Computed values

crystal  symmetry  system  functional  remark  result
coesite (SiO<sub>2</sub>)  -  positive charge carriers (holes)  r2SCAN + SOC  -  thermoelectric power at 300 K and a carrier density of 1e+18 cm⁻³ 679 uV/K; thermoelectric power at 300 K and a carrier density of 1e+19 cm⁻³ 481 uV/K; thermoelectric power at 300 K and a carrier density of 1e+20 cm⁻³ 286 uV/K; thermoelectric power at 300 K and a carrier density of 1e+21 cm⁻³ 122 uV/K
LaMn<sub>6</sub>As<sub>4</sub>  #187  -  DFT-r2SCAN  -  centroid of the occupied As 4s PDOS (E<sub>F</sub> = 0) -11.83 eV; As 4p electron count per atom (filled states) 4.1; centroid of the occupied As 4p PDOS (E<sub>F</sub> = 0) -3.97 eV
Y<sub>2</sub>Zn<sub>2</sub>Ga<sub>3</sub>  #63  -  DFT-r2SCAN  -  EFG V<sub>zz</sub> (Zn) -2.83 ×10²¹ V/m²; asymmetry parameter of the electric field gradient at Zn 0.51; Zn quadrupolar coupling magnitude 8.34 MHz; highest pure quadrupole resonance frequency of zinc 2.39 MHz
Hg3Zn4Te7  Cm  Al substituting for Zn (site 1 of 4), 1 in 12  DFT (LDA)  doubtful: it includes the strain energy of another functional's geometry  ΔE<sub>sub</sub> 0.67 eV
CsK<sub>2</sub>CuO<sub>2</sub>  #58  -  DFT-r2SCAN  -  cell volume per atom 23.3 Å^3/atom
Al3SiCN3  Pmn21  -  DFT-r2SCAN  -  total magnetic moment per atom 0.00 μB/atom
MgNbNi<sub>2</sub>Sn<sub>2</sub>  #160  -  DFT-r2SCAN  -  absorption cross section per unit volume of a small sphere in water from 400 to 700 nm 11 μm²/μm³; absorption cross section per unit volume of a small sphere in water from 700 to 1350 nm 3.5 μm²/μm³
Au<sub>7</sub>P<sub>10</sub>I  #189  -  DFT-r2SCAN  -  computed E<sub>g</sub> 0.71 eV